Simulation summary

At the r2SCAN level, V₂Pd₃ (I4/mmm, #139) shows a density of states at the Fermi energy of 1.06 per eV per atom.
At the r2SCAN level, the Zn₈FeGa₃O₉N₃ (110) surface (P1, #1) shows an E_surf of 1.24 J/m².
According to isotropic Eliashberg theory in r²SCAN, Ti₃ON (Imm2, #44) (spin-orbit: if heavy) has a superconducting critical temperature Tc (isotropic Migdal–Eliashberg, r2SCAN, with any spin–orbit coupling correction) of 6.1 K.
At the r²SCAN+rVV10 level, MgCl₂/SnSe₂ bilayer shows an interlayer binding energy of 9.90 meV/Å^2, a separation between the two sheets of 3.51 angstrom and an interface dipole energy of -0.0731 eV.
At the r²SCAN+rVV10 with HSE06 band edges level, P63mc MoN(11-20) on C2/c Ta2O5(100) (remark: this method failed a lab check: a barrier's change between two metals on one substrate) shows an Ec − EF at the interface of 1.09 eV and an EF − Ev at the interface of 3.60 eV.
At the r2SCAN level, Mn₃Pd₄Pt (Cmmm, #65) shows a shortest Mn–Pd bond length of 2.65 angstrom and a shortest Mn–Pt bond length of 2.71 angstrom.
At the r2SCAN level, the RhSn₇W₈O₃₂ (11-1) surface (C2, #5) shows an E_surf of 0.40 J/m².
According to r²SCAN+rVV10, RbHoS2 (R-3m) (at 300 K) has a frequency below which phonons contribute 50% of κL of 58 cm-1 and a frequency below which phonons contribute 90% of κL of 106 cm-1.